{"formula": "Ca2Pt4Al3Si", "sg": "P-4m2", "xc": "r2SCAN", "maximum ρλ over the transport axes [×10⁻¹⁶ Ω m²]": 32.2}
{"formula": "intermetallic Fe₂TiIn", "sg": "P4/mmm", "xc": "r2SCAN", "maximum ρλ over the transport axes [×10⁻¹⁶ Ω m²]": 12.5, "current spin polarization [%]": 55}
{"formula": "intermetallic Hf₂FeIr", "sg": "P4/mmm", "xc": "r2SCAN", "maximum ρλ over the transport axes [×10⁻¹⁶ Ω m²]": 15.4, "current spin polarization [%]": 76}
{"formula": "platinum gold boride Pt₆AuB₃", "sg": "P1", "xc": "r2SCAN", "maximum ρλ over the transport axes [×10⁻¹⁶ Ω m²]": 20.5}